Computed values

YZnPS (#166) was studied in r2SCAN+D3(BJ), where its formation energy equals -1.41 eV atom⁻¹.
magnesium(0001) on a boron suboxide (01-12) substrate, fit 2 was studied in r2SCAN+rVV10 (remark: this method failed a lab check: work of separation), where its interface separation energy equals 2.62 J m⁻².
Within r2SCAN, Ni6GaB2 (#71) is found to have a ρλ product along the least favorable axis of 25.3 ×10⁻¹⁶ Ω m².
Within r2SCAN, WAlB (Cmcm) is found to have a crystal density of 10.64 g/cm3, a decomposition energy ΔEd (compound minus competing phases) of -20 meV atom⁻¹, a cohesive energy of the solid of 6.24 eV atom⁻¹ and an electronic density of states at the Fermi level N(EF) of 0.19 per eV per atom.
Within HSE06, H at an interstitial site in MgCdTe2 (#115) is found to have a (+1/-1) charge transition level above the VBM of 1.30 eV and a (+1/-1) charge transition level below the CBM of 1.07 eV.
InAl(BO3)2 (R-3) was studied in r2SCAN shifted to the HSE06 gap, where its refractive index extrapolated to infinite wavelength equals 1.76, its high-frequency relative permittivity equals 3.10, its index of refraction n for 589 nm light equals 1.78, its optical anisotropy Δn in the long-wavelength limit equals 0.070, its birefringence at 589 nm equals 0.073 and its Abbe number equals 67.
Within r2SCAN+rVV10 with HSE06 band edges, As replacing S in molybdenite (molybdenum(IV) sulfide) (#194) is found to have a (0/-1) charge transition level above the VBM of 0.09 eV.
Within r2SCAN, BaCuAgAs2 (#119) is found to have an absorptive part ε2 of the interband dielectric function averaged from 800 to 2500 nm of 18.
Within r2SCAN shifted to the HSE06 gap, YAgCr2O8 (#119) is found to have a calculated absorption onset relative to the band gap of 0.42 eV, a direct absorption onset at α = 10 μm⁻¹ of 3.11 eV, a direct-transition absorption coefficient α(589 nm) of 0.00 per μm and an ideal PCE at 0.5 μm absorber thickness (direct transitions only) of 7.2 %.
Within r2SCAN, SrNi4Ga2 (#140) is found to have an average Bader volume of Sr of 17.4 Å3, an average Bader volume of Ni of 13.9 Å3 and an average Bader volume of Ga of 15.7 Å3.
Within r2SCAN, BaCuP2O7 (#2) is found to have a ΔE_hull of 0.0 meV atom⁻¹, a cohesive energy of the solid of 5.41 eV atom⁻¹ and a crystal density of 4.36 g/cm3.
Ba2Si (dibarium silicide) (#62) (300 K) was studied in r2SCAN, where its wavenumber below which vibrational modes carry 50% of the heat current equals 30 cm-1 and its wavenumber below which vibrational modes carry 90% of the heat current equals 86 cm-1.